Calculated properties

r²SCAN+rVV10 run on CuClF (Pmmn) finished: volume = 17.4 A^3/atom